Simulation summary

compound & symmetry & system & observed & functional & remark & result \\
\hline
Nb8Co & I4/mmm & (100) surface, 9.6 Å film & - & PBEsol+DMFT & - & electronic specific-heat coefficient γ 40.230 mJ/(mol K²) \\
a-Ge–Te–Se (15 at.% Ge, 45 at.% Te and 40 at.% Se) & - & - & - & r²SCAN+rVV10 & a learned potential made the glass & lattice vibrational entropy at room temperature 5.52 k_B per atom; energy of zero-point motion 22.5 meV atom⁻¹ \\
Ta3N5 & Cmcm & - & - & r²SCAN & - & vibrational contribution to the entropy at 50 K 11.2 J/(mol K); vibrational contribution to the entropy at 100 K 40.8 J/(mol K); vibrational contribution to the entropy at 200 K 100.0 J/(mol K); vibrational contribution to the entropy at 298 K 151.2 J/(mol K); vibrational contribution to the entropy at 600 K 266.4 J/(mol K); vibrational contribution to the entropy at 1000 K 361.6 J/(mol K) \\
Hf3GaC2 & P63/mmc & - & - & r²SCAN & - & energy above the hull (EAH) 0.0 meV atom⁻¹; cohesive energy per atom 7.15 eV per atom; electronic DOS g(E$_{F}$) 0.20 per eV per atom; unrenormalized Sommerfeld coefficient γ$_{0}$ 2.82 mJ/(mol K²); crystal density 11.61 g/cm3; E$_{form}$ (SOC) -0.955 eV per atom \\
MnInAlTe$_{4}$ & #82 & - & - & r²SCAN+rVV10 & - & C$_{V}$ at 50 K 78.4 J/(mol K); C$_{V}$ at 100 K 126.0 J/(mol K); C$_{V}$ at 200 K 157.5 J/(mol K); C$_{V}$ at 298 K 166.6 J/(mol K); C$_{V}$ at 600 K 172.2 J/(mol K); C$_{V}$ at 1000 K 173.6 J/(mol K) \\
Sc$_{2}$PtAuGe$_{2}$ & #156 & - & - & r²SCAN & - & energy above the hull (EAH) 2 meV atom⁻¹; cohesive energy per atom 5.12 eV per atom; electronic DOS g(E$_{F}$) 0.28 per eV per atom; unrenormalized Sommerfeld coefficient γ$_{0}$ 4.02 mJ/(mol K²); crystal density 9.60 g/cm3; E$_{form}$ (SOC) -0.975 eV per atom \\
CoNiIr$_{2}$ & #12 & - & - & r²SCAN & - & energy above the hull (EAH) 38 meV atom⁻¹; cohesive energy per atom 5.88 eV per atom; electronic DOS g(E$_{F}$) 0.98 per eV per atom; unrenormalized Sommerfeld coefficient γ$_{0}$ 9.24 mJ/(mol K²); crystal density 16.28 g/cm3; E$_{form}$ (SOC) 0.012 eV per atom \\
Sr$_{2}$RhAu$_{3}$Ge$_{4}$ & #115 & - & - & r²SCAN & - & energy above the hull (EAH) 57 meV atom⁻¹; cohesive energy per atom 4.02 eV per atom; electronic DOS g(E$_{F}$) 0.46 per eV per atom; unrenormalized Sommerfeld coefficient γ$_{0}$ 10.9 mJ/(mol K²); crystal density 9.24 g/cm3; E$_{form}$ (SOC) -0.557 eV per atom \\
VTeSe$_{4}$ & #12 & - & - & r²SCAN+rVV10 & - & energy above the hull (EAH) 24 meV atom⁻¹; cohesive energy per atom 3.45 eV per atom; electronic DOS g(E$_{F}$) 0.18 per eV per atom; unrenormalized Sommerfeld coefficient γ$_{0}$ 2.58 mJ/(mol K²); crystal density 5.63 g/cm3; E$_{form}$ (SOC) -0.406 eV per atom \\
A15 trivanadium silicide (V3Si) & - & - & Sommerfeld coefficient = 56 mJ/(mol K²) (A15, unirradiated, derived from upper critical field slope, Hc2 slope and resistivity) & PBEsol+DMFT & - & electronic specific-heat coefficient γ 24.536 mJ/(mol K²) \\
chalcopyrite GaAs$_{0.5}$P$_{0.5}$ & #122 & - & - & r²SCAN & - & vibrational contribution to the entropy at 50 K 5.2 J/(mol K); vibrational contribution to the entropy at 100 K 17.6 J/(mol K); vibrational contribution to the entropy at 200 K 40.6 J/(mol K); vibrational contribution to the entropy at 298 K 57.6 J/(mol K); vibrational contribution to the entropy at 600 K 90.6 J/(mol K); vibrational contribution to the entropy at 1000 K 115.6 J/(mol K) \\
CoSnSe$_{3}$ & #11 & - & - & r²SCAN+rVV10 & - & energy above the hull (EAH) 90 meV atom⁻¹; cohesive energy per atom 3.63 eV per atom; electronic DOS g(E$_{F}$) 0.32 per eV per atom; unrenormalized Sommerfeld coefficient γ$_{0}$ 3.80 mJ/(mol K²); crystal density 6.40 g/cm3; E$_{form}$ (SOC) -0.317 eV per atom \\
Sc$_{3}$ZnAl$_{3}$ & #44 & - & - & r²SCAN & - & energy above the hull (EAH) 29 meV atom⁻¹; cohesive energy per atom 3.93 eV per atom; electronic DOS g(E$_{F}$) 0.61 per eV per atom; unrenormalized Sommerfeld coefficient γ$_{0}$ 10.08 mJ/(mol K²); crystal density 3.50 g/cm3 \\
Rb$_{2}$AgF$_{5}$ & #123 & - & - & r²SCAN & - & vibrational contribution to the entropy at 50 K 48.0 J/(mol K); vibrational contribution to the entropy at 100 K 117.6 J/(mol K); vibrational contribution to the entropy at 200 K 219.2 J/(mol K); vibrational contribution to the entropy at 298 K 288.8 J/(mol K); vibrational contribution to the entropy at 600 K 420.8 J/(mol K); vibrational contribution to the entropy at 1000 K 521.6 J/(mol K) \\
Ba4Ga4SnSe12 & P-421c & - & - & r²SCAN+rVV10 & - & C$_{V}$ at 50 K 229 J/(mol K); C$_{V}$ at 100 K 382 J/(mol K); C$_{V}$ at 200 K 477 J/(mol K); C$_{V}$ at 298 K 502 J/(mol K); C$_{V}$ at 600 K 519 J/(mol K); C$_{V}$ at 1000 K 521 J/(mol K) \\
Ag$_{2}$ZnPtO$_{4}$ & #162 & - & - & r²SCAN, harmonic & - & ω$_{upper}$/ω$_{lower}$ of the lowest phonon gap (r2SCAN, 1 if none) 1; zero-point energy (r2SCAN) 58.0 meV atom⁻¹; lattice vibrational entropy (r2SCAN, T = 298 K) 195.2 J/(mol K) \\
Mo & Im-3m & - & - & r²SCAN & - & specific heat (300 K) 0.248 J g⁻¹ K⁻¹; C$_{el}$ 0.5 J/(mol K) \\
Ca$_{3}$La$_{2}$Rh$_{2}$ & #12 & - & - & r²SCAN & - & energy above the hull (EAH) 7 meV atom⁻¹; cohesive energy per atom 4.03 eV per atom; electronic DOS g(E$_{F}$) 0.46 per eV per atom; unrenormalized Sommerfeld coefficient γ$_{0}$ 7.63 mJ/(mol K²); crystal density 4.71 g/cm3 \\
Fe2CoAuN & P4/mmm & - & - & r²SCAN & - & energy above the hull (EAH) 89 meV atom⁻¹; cohesive energy per atom 4.51 eV per atom; electronic DOS g(E$_{F}$) 0.68 per eV per atom; unrenormalized Sommerfeld coefficient γ$_{0}$ 8.05 mJ/(mol K²); crystal density 10.95 g/cm3; E$_{form}$ (SOC) -0.069 eV per atom \\
YSc$_{2}$Al$_{2}$ & #127 & - & - & r²SCAN & - & energy above the hull (EAH) 69 meV atom⁻¹; cohesive energy per atom 4.22 eV per atom; electronic DOS g(E$_{F}$) 0.96 per eV per atom; unrenormalized Sommerfeld coefficient γ$_{0}$ 11.30 mJ/(mol K²); crystal density 3.40 g/cm3 \\
Ca$_{2}$Pt$_{2}$Sb & #15 & - & - & r²SCAN & - & energy above the hull (EAH) 22 meV atom⁻¹; cohesive energy per atom 4.69 eV per atom; electronic DOS g(E$_{F}$) 0.39 per eV per atom; unrenormalized Sommerfeld coefficient γ$_{0}$ 4.60 mJ/(mol K²); crystal density 8.82 g/cm3; E$_{form}$ (SOC) -1.040 eV per atom \\
Au3In2 with Ga on 2 of 8 In sites & - & - & - & r²SCAN & - & excess volume relative to the pure elements 1.34 %; formation energy relative to the pure elements -0.2045 eV/atom; energy relative to the lowest-energy decomposition products 0.0027 eV/atom \\
TlNbO4 & P2/c & - & - & r²SCAN, harmonic, at constant volume & - & r²SCAN-calculated harmonic lattice heat capacity C$_{v}$ at 298 K 117.6 J/(mol K) \\
Mo$_{5}$Ge$_{3}$ & #140 & - & - & r²SCAN, harmonic & - & ω$_{upper}$/ω$_{lower}$ of the lowest phonon gap (r2SCAN, 1 if none) 1; zero-point energy (r2SCAN) 34.3 meV atom⁻¹; lattice vibrational entropy (r2SCAN, T = 298 K) 242.4 J/(mol K) \\
Fe4CoGa5 & P4/mmm & +2% biaxial strain in the (001) plane & - & PBEsol+DMFT & - & electronic specific-heat coefficient γ 57.56 mJ/(mol K²) \\
TiCoB & Cmcm & - & - & r²SCAN, quasi-harmonic to first order, at constant pressure, with the electrons' part, if any & - & r2SCAN isobaric heat capacity at room temperature 58.2 J/(mol K) \\
TaCoPtZn & #119 & - & - & PBEsol+DMFT & - & electronic specific-heat coefficient γ 4.440 mJ/(mol K²) \\
Ru$_{4}$Co$_{2}$PdNi & #38 & - & - & PBEsol+DMFT & - & electronic specific-heat coefficient γ 64.280 mJ/(mol K²) \\
Ir2NiGa & Fm-3m & - & - & r²SCAN & - & energy above the hull (EAH) 31 meV atom⁻¹; cohesive energy per atom 5.65 eV per atom; electronic DOS g(E$_{F}$) 0.74 per eV per atom; unrenormalized Sommerfeld coefficient γ$_{0}$ 6.96 mJ/(mol K²); crystal density 16.11 g/cm3; E$_{form}$ (SOC) -0.195 eV per atom \\
ordered Hf$_{0.5}$Zr$_{0.5}$C & #123 & - & - & r²SCAN & - & vibrational contribution to the entropy at 50 K 1.6 J/(mol K); vibrational contribution to the entropy at 100 K 8.2 J/(mol K); vibrational contribution to the entropy at 200 K 23.4 J/(mol K); vibrational contribution to the entropy at 298 K 36.8 J/(mol K); vibrational contribution to the entropy at 600 K 66.6 J/(mol K); vibrational contribution to the entropy at 1000 K 90.8 J/(mol K) \\
VMo$_{2}$C$_{2}$ & #166 & - & - & r²SCAN & - & energy above the hull (EAH) 78 meV atom⁻¹; cohesive energy per atom 6.48 eV per atom; electronic DOS g(E$_{F}$) 0.51 per eV per atom; unrenormalized Sommerfeld coefficient γ$_{0}$ 6.00 mJ/(mol K²); crystal density 8.04 g/cm3 \\
BaPbTi$_{2}$O$_{6}$ & #25 & - & - & GGA-PBEsol & - & min. optical phonon freq. at Γ (imag. as negative) 59.45 1/cm; direction-averaged CLTE at room temperature 4.808 10⁻⁶/K; heat-capacity-weighted average of the mode Grüneisen parameters at room temperature 0.467; heat capacity at constant pressure (300 K) 203.8 J/(mol K); entropy at 298.15 K 232.7 J/(mol K) \\